Simulation summary

Q: What does r²SCAN+D3(BJ) give for the AgV4S8 (001) surface (space group I-4m2, no. 119) (thickness t = 4.8 Å)?
A: The work function is 5.59 eV.